Simulation summary

Formula  Functional  Result
SiO2(100) (P41212)/AgLaOS(102)  r2SCAN+rVV10  shortest distance across the interface 1.62 Å
Mg(0001)/CaIn2P2(10-12), fit 4  r2SCAN+rVV10  shortest distance across the interface 2.49 Å; interface dipole -0.611 eV
cubic ZrO2(110)/trigonal GeO2(10-10)  r2SCAN+rVV10  shortest distance across the interface 1.71 Å; interface dipole -2.80 eV
I-42d SiO2(100) on R-3m RbSmS2(10-14)  r2SCAN+rVV10  shortest distance across the interface 2.13 Å